DFT results

La3CuSnSe7 (P63), under uniaxial strain of -4.5% in the [11-20] direction, other dimensions fixed / HSE / calculated lowest direct band-gap energy E_dir: 2.192 eV
Sc3InGaN5 (Imm2), -4.5% biaxial strain in the (001) plane, other dimensions held / HSE / calculated lowest direct band-gap energy E_dir: 1.931 eV / strain-induced change in total energy: 84.77 meV per atom / mean in-plane stress σ∥ (positive = tensile): -29.30 GPa